At the r2SCAN+rVV10 level, C11H14N2OS (P-1, No. 2) shows a bulk over shear modulus of 2.08, a longitudinal sound speed of 3.67 km/s, a transverse sound speed of 1.99 km/s, a mean sound speed of 2.22 km/s, a Debye temperature of 317 K and a minimum lattice thermal conductivity of 0.98 W/(m K).

At the r²SCAN level, Mg2Pt2In (Immm) (remark: metallic, and in good metals electrons carry most of the heat) shows a bulk over shear modulus of 2.64, a longitudinal sound speed of 4.04 km/s, a transverse sound speed of 2.03 km/s, a mean sound speed of 2.27 km/s, a Debye temperature of 256 K and a minimum lattice thermal conductivity of 0.65 W/(m K).

According to r²SCAN, Ru3MnHf4 (Pmmm, No. 47) (remark: metallic, and in good metals electrons carry most of the heat) has a bulk over shear modulus of 1.94, a longitudinal sound speed of 4.99 km/s, a transverse sound speed of 2.76 km/s, a mean sound speed of 3.08 km/s, a Debye temperature of 359 K and a minimum lattice thermal conductivity of 0.90 W/(m K).

At the r²SCAN level, Zr2Fe3Co (R-3m) (remark: metallic, and in good metals electrons carry most of the heat) shows a bulk over shear modulus of 1.89, a longitudinal sound speed of 5.58 km/s, a transverse sound speed of 3.11 km/s, a mean sound speed of 3.46 km/s, a Debye temperature of 420 K and a minimum lattice thermal conductivity of 1.1 W/(m K).